Computed values

r2SCAN with spin–orbit coupling predicts that holes in the valence band of Ca5GeSe6 in C2/m has a Seebeck coefficient (1e+18 cm⁻³ doping, 300 K) of 655 μV K⁻¹, a Seebeck coefficient (1e+19 cm⁻³ doping, 300 K) of 457 μV K⁻¹, a Seebeck coefficient (1e+20 cm⁻³ doping, 300 K) of 265 μV K⁻¹ and a Seebeck coefficient (1e+21 cm⁻³ doping, 300 K) of 106 μV K⁻¹. r2SCAN with spin–orbit coupling gives conduction electrons in ordered AuTe0.5S0.5 in Cm (remark: The undoped crystal's own electrons and holes change the coefficient by 10 μV/K or more up to 10²⁰ per cm³ at 300 K, up to 10²⁰ at 600 K and up to 10²⁰ at 900 K, and the second set's often at heavier doping and lower temperature too. Those values hang on the overlap, and on giving electrons and holes the same relaxation time. r2SCAN can close a real gap. HSE06 gives these bands no gap) a maximum S²σ/τ at room temperature of 4.2 ×10¹⁰ W/(m K² s), a maximum S²σ/τ at 600 K of 14 ×10¹⁰ W/(m K² s) and a maximum S²σ/τ at 900 K of 29 ×10¹⁰ W/(m K² s). r2SCAN shifted to the HSE06 gap gives Li3La2CeS6 in C2/m a calculated absorption edge offset above E_g of 0.22 eV, a direct absorption edge (α = 10 μm⁻¹) of 5.13 eV, a direct absorption coefficient at 589 nm of 0.00 per μm and a limiting efficiency of a 0.5-micrometre-thick solar cell based on the direct absorption spectrum of 4.9 %. HSE12s gives Al2TaC2 in C2/c a calculated band-gap energy of 0.00 eV.